DFT results

With r2SCAN with HSE06 band edges, we obtain for a $\mathrm{N_{Se}}$ center in GaCuSeS (I2$_{1}$2$_{1}$2$_{1}$, orthorhombic) a transition level above valence band (0/-1) of 0.06 eV and a transition level below conduction band (0/-1) of 1.68 eV.
With r2SCAN+U shifted to the HSE06 gap, we obtain for CaCrAmO4 (P-1) a refractive index at long wavelengths of 2.10, an electronic permittivity of 4.39, a refractive index at 589 nm of 2.16, a birefringence at long wavelengths of 0.059, a birefringence at 589 nm of 0.069 and a Abbe number of 17.